First-principles data

With DFT-PBEsol, we obtain for Ag3La5 (P4/mmm) a cell volume V (Z = 1) of 222.9 Å³.

With DFT-r2SCAN, we obtain for LiBaZnF6 (P312) a cell volume V (9 atoms) of 130.7 Å³.

With DFT-r2SCAN, we obtain for V2GaS4 (Imm2) a cell volume V (14 atoms) of 265.2 Å³.

With r²SCAN+rVV10, we obtain for W2Zr2C3 (R-3m) a cell volume V (hexagonal axes) of 264.3 Å³ and a number of formula units Z of 3.

With DFT-PBEsol, we obtain for Pd2Cr (Cmcm) (remark: not the ground state) a cell volume V of 168.6 Å³ and a number of formula units Z of 4.

With r²SCAN+rVV10, we obtain for Hg4SiSe6 (Cc) a cell volume V of 1161 Å³ and a number of formula units Z of 4.

With MS1, we obtain for Al4Ti (R-3m) a cell volume V (hexagonal axes, Z = 3) of 249.7 Å³.

Calculations on MoFeGe2 (P2_1) with PET-OMat-S (machine-learned potential) yield a cell volume V of 115.6 Å³ and a number of formula units Z of 2.

Calculations on Ni (Fm-3m) with DFT (LDA) yield a cell volume V of 40.13 Å³, a number of atoms in the cell of 4 and a volume per atom of 10.03 Å³.

Calculations on WNb2ZrC4 (R3m) with OFR2 yield a cell volume V (hexagonal axes, 24 atoms) of 271.7 Å³.

Calculations on ZrHf2S5Te (Cm) with PBE+D3(BJ) yield a cell volume V (18 atoms) of 417.7 Å³.

With CHGNet 0.3.0 (machine-learned potential), we obtain for Cu3BaO4 (Cmmm) a cell volume V (Z = 2) of 243.5 Å³.

With r²SCANh, we obtain for Al2ZnS4 (Pc) a cell volume V of 294.4 Å³, a number of formula units Z of 2 and a volume per atom of 21.03 Å³.

With DFT-HSE06, we obtain for Zn2Mg2S3Te (Cm) a cell volume V of 376.0 Å³ and a number of formula units Z of 2.

Calculations on Y2CI2 (R-3m) with r²SCAN+D4 yield a cell volume V (hexagonal axes) of 409.5 Å³, a number of atoms in the cell of 15 and a volume per atom of 27.30 Å³.

With PET-OMAD-S (machine-learned potential), we obtain for TiTa2B6 (R-3m) a cell volume V (hexagonal axes, 27 atoms) of 237.6 Å³.

Calculations on SbBO3 (C2/c) with r²SCAN+rVV10 yield a cell volume V (Z = 8) of 545.6 Å³.

With DFT-r2SCAN, we obtain for Na2Ga2SiP4 (P-421m) a cell volume V (18 atoms) of 356.0 Å³ and a volume per atom of 19.78 Å³.

Calculations on CrRb2O4 (Pnma) with DFT-r2SCAN yield a cell volume V (28 atoms) of 518.3 Å³ and a volume per atom of 18.51 Å³.

Calculations on CaLa2C (P-3m1) with DFT-r2SCAN yield a cell volume V of 127.2 Å³, a number of formula units Z of 1 and a volume per atom of 31.80 Å³.

With r²SCAN+rVV10, we obtain for Rb3Ag3Sb2 (R-3m) a cell volume V (hexagonal axes) of 787.2 Å³ and a number of formula units Z of 3.

Calculations on AlGa2InN2As2 (Pm) with DFT-r2SCAN yield a cell volume V of 138.5 Å³, a number of formula units Z of 1 and a volume per atom of 17.32 Å³.

With DFT-r2SCAN, we obtain for NaBaPtH3 (P63/mmc) a cell volume V (Z = 2) of 196.8 Å³.

Calculations on Zn4Mg8Sr (I4/mmm) with DFT-r2SCAN yield a cell volume V (26 atoms) of 539.5 Å³.

With DFT-PBE, we obtain for In4P2AsSb (Pmm2) a cell volume V (8 atoms) of 236.6 Å³ and a volume per atom of 29.57 Å³.

With PET-OMat-S+D3(BJ) (machine-learned potential), we obtain for C6H11F6N2P (P2_1/c) a cell volume V of 997.1 Å³ and a number of formula units Z of 4.

Calculations on Hg2SSe (I4_1/amd) with DFT-PBEsol yield a cell volume V of 346.8 Å³ and a number of formula units Z of 4.

Calculations on Nb4TaSi3 (I4/mcm) with DFT-PBEsol yield a cell volume V (32 atoms) of 502.5 Å³.

With DFT-PBEsol, we obtain for NbTaTi2Se8 (Cm) a cell volume V of 567.0 Å³ and a number of formula units Z of 2.

Calculations on GeBi2Se2Te2 (Pmm2) with DFT-PBE yield a cell volume V of 459.7 Å³, a number of atoms in the cell of 14 and a volume per atom of 32.83 Å³.

With DFT-r2SCAN, we obtain for FeV (I4/mcm) a cell volume V (Z = 16) of 405.4 Å³.

Calculations on PdPtSn2S8 (P-1) with PET-OMAD-S+D3(BJ) (machine-learned potential) yield a cell volume V of 228.4 Å³ and a number of atoms in the cell of 12.